Calculated properties

crystal  symmetry  method  result
monoclinic Ag1 Na2 Se4 U1  P2/m  r2SCAN+rVV10  silver 4d density of states at the Fermi energy per eV per silver atom 0.38; uranium 6d density of states at the Fermi energy per eV per uranium atom 0.078; uranium 5f density of states at the Fermi energy per eV per uranium atom 1.40; selenium 4p density of states at the Fermi energy per eV per selenium atom 0.41
tetragonal Ge2 Ir1 Mn1 Yb1  I-4m2  r2SCAN meta-GGA  ytterbium 5d density of states at the Fermi energy per eV per ytterbium atom 0.36; ytterbium 4f density of states at the Fermi energy per eV per ytterbium atom 2.38; manganese 3d density of states at the Fermi energy per eV per manganese atom 0.47; iridium 5d density of states at the Fermi energy per eV per iridium atom 0.47; germanium 4s density of states at the Fermi energy per eV per germanium atom 0.022; germanium 4p density of states at the Fermi energy per eV per germanium atom 0.23